DFT results

Cs2KRbSeS [#24]
functional: HSE
calculated E_gap: 2.69 eV

La2TeSeH2 [#187]
functional: r²SCAN
E_f: -1.61 eV/atom